| Formula | Symmetry | Theory | Result |
|---|---|---|---|
| NpH2Br8 | C2/m | r²SCAN+rVV10 | average net Bader charge per Np atom 2.10 e; average net Bader charge per H atom 0.16 e; average net Bader charge per Br atom -0.30 e |
| tetragonal AgRh2Ca5 | I4/mcm | r2SCAN | average net Bader charge per Ca atom 1.23 e; average net Bader charge per Rh atom -2.13 e; average net Bader charge per Ag atom -1.88 e |
| orthorhombic Sn2CoF11 | Ibam | r²SCAN+U | average net Bader charge per Co atom 2.05 e; average net Bader charge per Sn atom 2.89 e; average net Bader charge per F atom -0.71 e |
| orthorhombic Sc4Y3 | Immm | r2SCAN | average net Bader charge per Y atom 0.48 e; average net Bader charge per Sc atom -0.36 e |